Calculated properties

Crystal & Space group & Theory & Electronic density of states N(EF) with SO coupling [per eV per atom] & E_coh (SOC) [eV per atom] \\
\hline
Zn₄Pt₂LaCa & Amm2 & r2SCAN & 0.47 & 3.45 \\